| Formula | Symmetry | Method | Volume of the conventional unit cell [Å³] | Number of formula units Z | Volume per atom [Å³] |
|---|---|---|---|---|---|
| tetragonal Mn$_{6}$Pt$_{2}$PdNi | P4mm | PET-OMat-S (machine-learned potential) | 140.9 | 1 | 14.09 |
| cubic BaF2 | Fm-3m | PET-MAD-S 1.6+D3(BJ) (machine-learned potential) | 235.2 | 4 | 19.60 |